Simulation summary

D022 TaNi3 (space group #139), nickel–tantalum anti-site defect pair, charge: 0 by r²SCAN => energy to exchange two nearby atoms 2.78 eV
monoclinic Ba1 Ge1 H2 O4 (space group #9) by r²SCAN => volume 13.1 Å³/atom
triclinic Mg7 Ni1 O16 Si4 (space group #2) by r2SCAN+U => rms displacement at 298 K (Si, a) 0.052 Å, rms displacement at 298 K (Si, b) 0.061 Å, rms displacement at 298 K (Si, c) 0.062 Å, rms displacement at 298 K (O, a) 0.066 Å, rms displacement at 298 K (O, b) 0.072 Å, rms displacement at 298 K (O, c) 0.074 Å
orthorhombic MgNi2V2O8 (magnesium nickel vanadium oxide) (space group #64), (120) face by r²SCAN => surface energy 1.13 J/m2
orthorhombic Ca4Bi6O13 (calcium bismuth oxide) (space group #38), interstitial lithium by r2SCAN, against HSE06's band edges (remark: with a trapped carrier that spread in a larger cell) => defect's acceptor level, above the valence-band top 2.82 eV
triclinic Mg-In-Bi compound Mg2In2Bi (space group #2) by r2SCAN+rVV10 => states at the Fermi level per eV per atom of its element (In 5s) 0.12, states at the Fermi level per eV per atom of its element (In 5p) 0.39, states at the Fermi level per eV per atom of its element (Bi 6s) 0.031, states at the Fermi level per eV per atom of its element (Bi 6p) 0.45
SrAcGa3 (space group Cmcm) by r²SCAN => states at the Fermi level 0.54 per eV per atom
tetragonal ordered In0.2Ga0.4Al0.4P (space group #119) by HSE06 => computed band gap 2.08 eV
rhombohedral platinum diselenide(0001) (space group #166) by r2SCAN+D4 => surface energy 0.15 J/m2
orthorhombic SrCe2ZnN4 (strontium cerium zinc nitride) (space group #63) by r2SCAN shifted to the HSE06 gap => refractive index at long wavelengths 2.75, electronic permittivity 7.59, refractive index at 589 nm 3.07, birefringence at long wavelengths 0.051, birefringence at 589 nm 0.074, onset of direct absorption at 1 per μm 2.53 eV
AgBS2 (space group C2/c), (13-1) surface, ending in S over B, from the bulk band edges by r2SCAN+rVV10 => surface electron affinity 3.67 eV
fcc Ag(100)/thortveitite-type In2Si2O7(010) interface, lattice match 3 by r2SCAN+rVV10 with HSE06 band edges (remark: this method failed a lab check: a barrier's change between two metals on one substrate) => electron barrier 1.71 eV, hole barrier 3.07 eV